DFT results

Formula, Symmetry, Theory, Remark, Result
Li4SiGeO6, Cm, rigid-ion Morse (force field), -, unit cell volume 252.7 Å³; number of atoms in the cell 24; volume per atom 10.53 Å³
Nb2MoB2, Cmmm, DFT-PBE, -, cell volume V 123.7 Å³; number of formula units Z 2; volume per atom 12.37 Å³
IrB (iridium monoboride), Pnma, DFT-PBEsol, -, volume of the unit cell 88.75 Å³; number of formula units Z 4
Eu3Cu2Se4, R-3m, DFT-HSE06, -, cell volume (hexagonal axes) 673.9 Å³; number of formula units Z 3
Li3Ti2Ir3B, R3m, DFT-PBEsol, -, unit cell volume (hexagonal axes) 340.1 Å³; number of atoms in the cell 27; volume per atom 12.60 Å³
Pb3Cd3S2Se4, P-3m1, DFT-PBEsol, -, volume of the conventional unit cell (Z = 1) 290.6 Å³
wurtzite MgS, P63mc, MS1, -, unit cell volume 91.17 Å³; number of atoms in the cell 4; volume per atom 22.79 Å³
CdHg3S2Se2, Amm2, Stillinger-Weber (force field), -, cell volume V 423.9 Å³; number of atoms in the cell 16
Sn2SiGeO8, Immm, DFT-PBE, -, unit cell volume 255.7 Å³; number of formula units Z 2
BaTiTe3, P3m1, PET-OMat-S (machine-learned potential), -, cell volume V (5 atoms) 172.2 Å³
PuRh3, Pm-3m, MS-B86bl, -, unit-cell volume (4 atoms) 61.26 Å³
ZnPtTeO6, P-31c, r2SCAN+rVV10, -, unit cell volume (18 atoms) 200.7 Å³
ZrMo2C2, R-3m, DFT-r2SCAN, -, "conventional cell volume (hexagonal axes, Z = 3) 189.0 Å³; volume per atom 12.60 Å³"
CuZn7, Fm-3m, DFT-r2SCAN, -, unit-cell volume 436.8 Å³; number of formula units Z 4
NbTe4, P4/mcc, DFT-PBEsol, -, volume of the unit cell 286.8 Å³; number of atoms in the cell 10
B4NP2As, Cm, GFN1-xTB (tight binding), -, unit cell volume (16 atoms) 169.7 Å³
SnPb5SeTeS4, Pm, DFT-PBEsol, -, cell volume V 327.8 Å³; number of formula units Z 1
Y4Fe3Bi8, P-4m2, DFT-PBE, -, volume of the unit cell (Z = 1) 393.4 Å³
SrPbTa2O7, C2, SevenNet-l3i5 (machine-learned potential), -, unit cell volume (Z = 2) 407.6 Å³; volume per atom 18.53 Å³
KIr4O8, F-43m, DFT-PBEsol, -, unit cell volume (Z = 4) 720.2 Å³
Pt2Fe3Si2, C2/m, DFT-HSE06, doubtful: it relaxed to a cell whose proportions differ from the given one's by over 8%, unit cell volume (Z = 2) 188.4 Å³
CuInGe2O6, R3, DFT-HSE06, -, cell volume V (hexagonal axes) 299.3 Å³; number of formula units Z 3
Ag2PtF6, P-3m1, DFT-PBE, -, cell volume V 126.3 Å³; number of formula units Z 1
ScPtAs, F-43m, DFT-r2SCAN, -, volume of the conventional unit cell (12 atoms) 230.5 Å³